Sc2S3 (Fddd), holes by HSE06+SOC → Seebeck coefficient at 300 K and a carrier concentration of 1e+18 cm⁻³ 501 μV K⁻¹, Seebeck coefficient at 300 K and a carrier concentration of 1e+19 cm⁻³ 306 μV K⁻¹, Seebeck coefficient at 300 K and a carrier concentration of 1e+20 cm⁻³ 139 μV K⁻¹, Seebeck coefficient at 300 K and a carrier concentration of 1e+21 cm⁻³ 44 μV K⁻¹
Ba2HgWO6 (C2/m) by DFT-r2SCAN → average Ba Bader charge 1.62 e, average Hg Bader charge 1.10 e, average W Bader charge 3.10 e, average O Bader charge -1.24 e
KV₃O₈ (potassium trivanadate) (P2₁/m), n-type carriers by r2SCAN+SOC → Seebeck coefficient at 900 K and a carrier concentration of 1e+18 cm⁻³ -743 μV K⁻¹, Seebeck coefficient at 900 K and a carrier concentration of 1e+19 cm⁻³ -545 μV K⁻¹, Seebeck coefficient at 900 K and a carrier concentration of 1e+20 cm⁻³ -346 μV K⁻¹, Seebeck coefficient at 900 K and a carrier concentration of 1e+21 cm⁻³ -148 μV K⁻¹
calcite-type magnesium carbonate, point defect F_{O}, under the most favorable growth conditions for the defect by r2SCAN with HSE06 band edges → E_form at the VBM (q = +1) -1.06 eV, E_form at the VBM (q = 0) 2.94 eV, E_form at the VBM (q = -1) 8.11 eV
Ba3Ti2O7 (Fmm2), at 300 K by DFT-r2SCAN → median mean free path of heat carriers 41 nm, median phonon group velocity (heat-carrying modes) 2.9 km s⁻¹, median heat-carrier lifetime 12 ps
CrFe4Pd15 (P4/mmm) by DFT-r2SCAN → formation enthalpy -0.15 eV/atom
CaBe₂As₂ (P-3m1), for T = 600 K by DFT-r2SCAN → phononic part of the thermal conductivity for heat flow along the crystallographic a axis 13 W/m-K, lattice thermal conductivity along [010] 13 W/m-K, lattice thermal conductivity κl in the c direction 6.8 W/m-K
Ni₂IrGa (P4/mmm) by DFT-r2SCAN → magnetization M 0.26 μB per atom
TiO(IO3)2 (Cmc21) by r2SCAN+rVV10 → V/N 14.7 Å3/atom
B6P5As (Cm), +1.12% shear strain between [001] and [010] by PBEsol+D3(BJ) → theoretical band gap 1.09 eV
Mg₃TaPd₁₂ (P4/mmm) by DFT-r2SCAN → unscreened intraband plasma energy 3.79 eV, unscreened plasma energy (minimum over polarisation directions) 3.29 eV, −Re(ε)/Im(ε) at a wavelength of 633 nm 0.21, solar absorptance of an opaque sample 38 %, daylight transmission at 10 nm thickness 18 %, energy width ΔE of the hyperbolic window 0.00 eV
CsMnGe2Br8 (P-1) by r2SCAN+U+rVV10 → T_Curie 22 K, mean-field estimate of the ordering temperature 50 K, Curie-Weiss temperature θCW 50 K, magnon bandwidth 13 meV, spin wave stiffness D 19 meV Å², magnetic exchange stiffness (Aex) 0.08 pJ/m
Sr₂NiWO₆ (strontium nickel tungstate) (I4/m) by r2SCAN+U → mean atoms-in-molecules (AIM) basin volume for Sr 15.7 Å³, mean atoms-in-molecules (AIM) basin volume for Ni 8.5 Å³, mean atoms-in-molecules (AIM) basin volume for W 8.3 Å³, mean atoms-in-molecules (AIM) basin volume for O 12.5 Å³
Li₆CrI₈ (I4/mmm) by r2SCAN+U+rVV10 → energy above the convex hull 7 meV per atom, D_calc 4.39 g/cc, ΔEf with SOC -1.184 eV/atom
Ag2Ni3In (R-3m), on the lattice of Mg2Ni3In by DFT-PBEsol → density of states within about 0.2 eV of the Fermi energy 0.790 states/eV per atom, directionally averaged bare plasma frequency 3.736 eV, unscreened plasma energy in the basal plane 3.617 eV, Drude ħω_p (c-axis component) 3.962 eV, mean ρ0 × λ over crystal directions 11.85 10⁻¹⁶ Ω m², ρλ figure of merit for basal-plane transport 11.85 10⁻¹⁶ Ω m²
Pt₄SSe₅Te₂ (P3m1), point defect As_{Te} (site 1 of 2), 1 in every 6 substituted by optB88-vdW (remark: doubtful: it includes the strain energy of another functional's geometry) → substitution energy 0.00 eV